Calculated properties

r2SCANh run on wurtzite ZnS, at the r2SCAN geometry finished: calculated bandgap energy = 3.5 eV; vs measured: band gap 3.91 eV (2H, 2 K, gap at Gamma)
r2SCAN run on NaCrNpO6 [C2/c, no. 15] finished: calculated bandgap energy = 0.3 eV
HSE06 run on MnRuAl [P4/nmm, no. 129], with the lattice vectors of MnFeAl finished: calculated bandgap energy = 0.0 eV
LDA run on Ni3S [Cmcm, no. 63] finished: calculated bandgap energy = 0.0 eV
G0W0 with spin-orbit coupling run on TlIn2GaTe4 [I222] finished: calculated bandgap energy = 0.7 eV
HSE06 run on La4CSeS2 [P2/m, no. 10] finished: calculated bandgap energy = 0.0 eV
HSE06 run on Ag2CuAl6 [Immm, no. 71] finished: calculated bandgap energy = 0.0 eV
LAK run on zircon GdVO4 finished: calculated bandgap energy = 3.4 eV
r2SCAN+rVV10 run on C4H3N5 [P21/c, no. 14] finished: calculated bandgap energy = 3.6 eV
r2SCAN+rVV10 run on C13H19NO6 [P21] finished: calculated bandgap energy = 4.8 eV
r2SCAN run on LaCdIn2Al4 [P4/mmm], +3% uniaxial strain along [110] finished: calculated bandgap energy = 0.0 eV
HSE06 run on NaTl2NpTe4 [P2/m, no. 10] finished: calculated bandgap energy = 0.0 eV
r2SCAN run on CaTiWO6 [P-31c, no. 163] finished: calculated bandgap energy = 3.8 eV
WC run on SrZnSi2N4 [I-4, no. 82] finished: calculated bandgap energy = 1.8 eV
HSE06+D3 run on MgSn(BO3)2 [R-3, no. 148] finished: calculated bandgap energy = 6.1 eV
r2SCAN run on UCTe [P4/nmm] finished: calculated bandgap energy = 0.0 eV
r2SCAN run on Y4AlBi5 [I4/m, no. 87] finished: calculated bandgap energy = 0.0 eV
PBEsol run on NbIr [Pmma, no. 51], (1 0 0) facet, film thickness 13.7 Å finished: calculated bandgap energy = 0.0 eV; vs measured: bulk NbIr (phase not stated): band gap 0 eV (a metal, no gap)
CAM-B3LYP run on CdInAlSe4 [I-4, no. 82], with the lattice vectors of MgInAlSe4 finished: calculated bandgap energy = 4.9 eV
r2SCAN+rVV10 run on Y6Bi5Te7 [C222, no. 21] finished: calculated bandgap energy = 0.0 eV
LDA run on Ti2SiC [P4/mmm], -0.5% uniaxial strain along [100] finished: calculated bandgap energy = 0.0 eV
HSE06 run on Sr4Sn4O11 [P1, no. 1] finished: calculated bandgap energy = 1.9 eV
HSE06 run on Ru2PtAl3 [Cmmm, no. 65], 1.5 GPa finished: calculated bandgap energy = 0.0 eV
HSE06 run on HgGaF6 [P-1, no. 2] finished: calculated bandgap energy = 1.7 eV
DD-RSH-CAM run on akimotoite (MgSiO3) [R-3] finished: calculated bandgap energy = 10.2 eV; vs measured: MgSiO3 (enstatite, Pbca): band gap 8.8 eV (300 K, normal-incidence specular reflectance)
r2SCAN run on Mg2RuAg [P4/mmm, no. 123] finished: calculated bandgap energy = 0.0 eV
PBEsol run on Ti8N3O2 [C2/m, no. 12], (1 1 0) facet, film thickness 15.1 Å finished: calculated bandgap energy = 0.0 eV
HSE06 run on CoMnAlO4 [P4122, no. 91] finished: calculated bandgap energy = 3.2 eV
HSE06 run on Ba5Sb2O2 [P4/mmm, no. 123] finished: calculated bandgap energy = 0.9 eV
LDA run on K2TeCl4 [I4/mmm, no. 139] finished: calculated bandgap energy = 1.6 eV
HSE06 run on LiSnP [P63mc], on the lattice of LiZnP finished: calculated bandgap energy = 0.0 eV
vdW-DF-cx run on Fe5B2 [C2/c, no. 15] finished: calculated bandgap energy = 0.0 eV